* AgMn(SeO4)2 in No. 2: r2SCAN meta-GGA B/G 1.79, longitudinal wave velocity 3.71 km s⁻¹, vt 2.10 km s⁻¹, average elastic wave velocity vm 2.34 km s⁻¹, Debye temperature TD 297 K, lower limit of lattice thermal conductivity 0.80 W/m·K
* Fe4OF7 in No. 4: r²SCAN+U density of states effective mass for electrons 37 m_e, effective conduction band density of states (300 K) 5.6e+21 cm⁻³, energy separation to the next conduction band of the same spin 0.01 eV, hole effective mass 31 m_e, density of states effective mass of holes 23 m_e, effective density of states for holes at room temperature 2.7e+21 cm⁻³
* zirconium titanium cobalt arsenide Zr3Ti3CoAs2 in No. 189: r2SCAN meta-GGA (remark: metallic, and in good metals electrons carry most of the heat) B/G 1.86, longitudinal wave velocity 6.07 km s⁻¹, vt 3.40 km s⁻¹, average elastic wave velocity vm 3.78 km s⁻¹, Debye temperature TD 434 K, lower limit of lattice thermal conductivity 1.1 W/m·K
* Ca2Fe3Sb(PO4)6 in R3: r²SCAN+U electric field gradient Vzz at Sb -0.25 ×10²¹ V/m², Sb quadrupolar asymmetry parameter ηQ 0.00, magnitude of CQ(Sb) 3.33 MHz, highest zero-field quadrupole resonance frequency of the Sb nuclei 0.999 MHz
* Y4Si5Ge in No. 12: DFT (PBEsol) E_f -0.78 eV atom⁻¹
* BaWTeO5F2 in No. 14, Te-site vacancy: HSE06 hybrid DFT (-4/-2) charge transition level above the VBM 2.84 eV, (-4/-2) charge transition level below the CBM 1.70 eV
* MnCo2Ni9 in P4/mmm, at 4 GPa: MACE-MPA-0 (machine-learned potential) elastic stiffness constant C44 141.5 GPa, Poisson's ratio (Hill) 0.291, polycrystalline longitudinal sound velocity 6.450 km s⁻¹, polycrystalline shear wave velocity 3.502 km s⁻¹, θD^el 524.2 K
* LiBaMnO3 in Cmcm: r²SCAN+SOC MAE/V 1.06 MJ/m³, magnetic anisotropy energy (MAE) 0.51 meV per magnetic atom